Calculated properties

| Formula | Symmetry | Method | Result |
|---|---|---|---|
| Na4Y3MnS8 | R-3m, #166 | r²SCAN | unit cell volume (hexagonal axes, Z = 3) 1042 Å³ |
| Li2NaZnF6 | Fm-3m, #225 | WC | unit cell volume 525.8 Å³; number of atoms in the cell 40; volume per atom 13.14 Å³ |